Ru2Si3 (space group Pbcn) | r2SCAN meta-GGA | average LO phonon energy: 37 meV